DFT results

Calculations on wolframite-type InNbO<sub>4</sub> with DFT (r2SCAN) yield a unit cell volume of 145.1 Å³, a number of formula units Z of 2 and a volume per atom of 12.09 Å³. With DFT (r2SCAN), we obtain for ordered In<sub>0.125</sub>Ga<sub>0.875</sub>Sb (F-43m, no. 216) a unit cell volume of 1895 Å³, a number of atoms in the cell of 64 and a volume per atom of 29.60 Å³. With r2SCAN+rVV10, we obtain for Ag1 Br5 Cl4 (I4/m, no. 87) a unit cell volume of 589.4 Å³ and a number of formula units Z of 2. With hybrid DFT (HSE06), we obtain for Ag2In2SeS3 (C2) a unit cell volume of 409.9 Å³ and a number of formula units Z of 2. With MACE-MPA-0 (machine-learned potential), we obtain for Fe1 Ni2 Pt1 (C2/m, no. 12) a unit cell volume of 100.5 Å³ and a number of formula units Z of 2. Calculations on Cd1 O2 Sr1 (R-3m, no. 166) with DFT (r2SCAN) yield a unit cell volume (hexagonal axes, Z = 3) of 240.7 Å³. With hybrid DFT (HSE06), we obtain for Bi1 Ca1 N1 O4 (Cm, no. 8) a unit cell volume of 210.6 Å³, a number of atoms in the cell of 14 and a volume per atom of 15.04 Å³. With DFT (r2SCAN), we obtain for O4 Sr1 U1 (R-3m, no. 166) a unit cell volume (hexagonal axes) of 247.0 Å³ and a number of formula units Z of 3. Calculations on Al2 Ga1 N3 (Pm, no. 6) with PET-MAD-S 1.6 (machine-learned potential) yield a unit cell volume of 129.0 Å³ and a number of atoms in the cell of 12. With r2SCAN+rVV10, we obtain for As1 S3 (I2<sub>1</sub>3, no. 199) a unit cell volume (32 atoms) of 804.2 Å³. Calculations on Co1 N1 Ni3 (R3m, no. 160) with DFT-PBE yield a unit cell volume (hexagonal axes) of 159.8 Å³, a number of atoms in the cell of 15 and a volume per atom of 10.65 Å³. With DFT-PBEsol, we obtain for Al1 Cu1 Pt2 (P4/mmm, no. 123) a unit cell volume (Z = 1) of 54.28 Å³.